Calculated properties

BaRhAuBi2 [P21/m] by r2SCAN+rVV10 → density of states at the Fermi energy including spin-orbit interaction 0.45 per eV per atom
CoPd2Ag [R-3m] by r²SCAN → mean Bader charge on cobalt atoms 0.42 e, mean Bader charge on palladium atoms -0.25 e, mean Bader charge on silver atoms 0.07 e
RhLaS<sub>3</sub>(100) [Pnma], outermost layer a half-occupied layer of S, subsurface La, from the bulk band edges by HSE06 → surface ionisation energy 5.7 eV
PdMg<sub>3</sub>, slab cut parallel to the (11-20) plane, about 12 Å thick, with Li for the outermost Mg by HSE06 (remark: doubtful) → mean density of states in a window of roughly ±0.2 eV centred on E<sub>F</sub> 0.358 states/eV per atom
ZnCe<sub>2</sub>BaS<sub>5</sub>(101) [I4/mcm], outermost layer a half-occupied layer of S, subsurface S and Ce, from the bulk band edges by r²SCAN → CBM depth below vacuum 4.2 eV
PbPd<sub>5</sub>P [P4/mmm] by r²SCAN → 4d-projected local density of states at the Fermi level per eV per palladium atom 0.26, 6s-projected local density of states at the Fermi level per eV per lead atom 0.061, 6p-projected local density of states at the Fermi level per eV per lead atom 0.49, 3p-projected local density of states at the Fermi level per eV per phosphorus atom 0.35
Ga<sub>5</sub>MgN<sub>6</sub> [P31m] by r²SCAN → shear modulus G 76 GPa, E-modulus 200 GPa
inverse trirutile WCr<sub>2</sub>O<sub>6</sub>(110) by HSE06, as a correction to r2SCAN+U+rVV10 → E<sub>vac</sub> − E<sub>VBM</sub> (HSE06) 7.96 eV, electron affinity χ of the lowest-energy surface calculated with HSE06 5.15 eV
Ti3TaC2As2 [P3m1] by PET-OMat-S (machine-learned potential) → minimum optical phonon frequency ω<sub>min</sub> at the Γ point (imaginary modes negative) 107.5 1/cm
Co<sub>6</sub>Fe<sub>2</sub>Mn<sub>3</sub>Ge [Imm2] by PBEsol → mean density of states in a window of roughly ±0.4 eV centred on E<sub>F</sub> 0.606 states/eV per atom, DOS spin polarization near E<sub>F</sub> 35.70 %, largest on-site spin moment 2.962 Bohr magnetons, energy of mixing ΔE<sub>mix</sub> (reference states: Mn<sub>5</sub>Co<sub>6</sub>Ge and Fe<sub>5</sub>Co<sub>6</sub>Ge, both in space group Immm) 1.435 meV per atom
C<sub>6</sub>H<sub>15</sub>NO<sub>2</sub> [P-1] by r2SCAN+rVV10 → occupation n_2p per C atom 2.8, band center ε_2p − E<sub>VBM</sub> of occupied C states -4.24 eV, occupation n_1s per H atom 0.6, band center ε_1s − E<sub>VBM</sub> of occupied H states -4.64 eV, occupation n_2p per O atom 4.7, band center ε_2p − E<sub>VBM</sub> of occupied O states -2.42 eV
bismuthinite (Bi<sub>2</sub>S<sub>3</sub>) by HSE06+D3 → K<sub>0</sub> 45 GPa; vs measured: bulk modulus = 36.6 GPa